* MnPd4Cu3 [P4/mmm]: r2SCAN stiffness matrix element C11 269 GPa, stiffness matrix element C12 67.7 GPa, stiffness matrix element C13 152 GPa, stiffness matrix element C33 187 GPa, stiffness matrix element C44 99.1 GPa, stiffness matrix element C66 17.7 GPa
* LaScAgZn [F-43m]: r2SCAN stiffness matrix element C11 87.2 GPa, stiffness matrix element C12 53.1 GPa, stiffness matrix element C44 21.7 GPa
* ordered SnAs0.75P0.25 [P4/mmm]: r2SCAN stiffness matrix element C11 129 GPa, stiffness matrix element C12 62.3 GPa, stiffness matrix element C13 30.2 GPa, stiffness matrix element C33 158 GPa, stiffness matrix element C44 34.1 GPa, stiffness matrix element C66 64.6 GPa
* HfNCl [R-3m]: r2SCAN+rVV10 stiffness matrix element C11 193 GPa, stiffness matrix element C12 91.4 GPa, stiffness matrix element C13 17.0 GPa, stiffness matrix element C33 46.9 GPa, stiffness matrix element C44 11.2 GPa, stiffness matrix element C14 -0.4 GPa
* Rb2CeSc2Se6 [C2/m]: r2SCAN+rVV10 stiffness matrix element C44 16.6 GPa, stiffness matrix element C55 15.8 GPa, stiffness matrix element C66 24.6 GPa, stiffness matrix element C15 -6.4 GPa, stiffness matrix element C25 7.9 GPa, stiffness matrix element C35 0.4 GPa
* C18H20Ag2N4O6S2 [P-1]: r2SCAN+rVV10 stiffness matrix element C24 0.2 GPa, stiffness matrix element C25 -0.2 GPa, stiffness matrix element C26 0.0 GPa, stiffness matrix element C34 7.7 GPa, stiffness matrix element C35 -6.1 GPa, stiffness matrix element C36 -3.4 GPa
* RhAs2 [P21/c]: r2SCAN stiffness matrix element C11 273 GPa, stiffness matrix element C12 73.0 GPa, stiffness matrix element C13 81.3 GPa, stiffness matrix element C22 338 GPa, stiffness matrix element C23 69.1 GPa, stiffness matrix element C33 278 GPa
* BaCa2Pt [Cmcm]: r2SCAN stiffness matrix element C11 48.4 GPa, stiffness matrix element C12 18.3 GPa, stiffness matrix element C13 20.4 GPa, stiffness matrix element C22 23.8 GPa, stiffness matrix element C23 12.4 GPa, stiffness matrix element C33 38.4 GPa
* BaCuCrSe3 [P21/m]: r2SCAN stiffness matrix element C44 32.5 GPa, stiffness matrix element C55 25.1 GPa, stiffness matrix element C66 43.5 GPa, stiffness matrix element C15 -10.1 GPa, stiffness matrix element C25 -3.3 GPa, stiffness matrix element C35 8.6 GPa
* LaRu2CP [Cmcm]: r2SCAN stiffness matrix element C11 250 GPa, stiffness matrix element C12 125 GPa, stiffness matrix element C13 129 GPa, stiffness matrix element C22 373 GPa, stiffness matrix element C23 111 GPa, stiffness matrix element C33 300 GPa
* C9H18N2O4 [P21]: r2SCAN+rVV10 stiffness matrix element C46 -2.1 GPa
* Y3Ru [Pnma]: r2SCAN stiffness matrix element C11 102 GPa, stiffness matrix element C12 46.5 GPa, stiffness matrix element C13 52.0 GPa, stiffness matrix element C22 92.5 GPa, stiffness matrix element C23 37.5 GPa, stiffness matrix element C33 95.7 GPa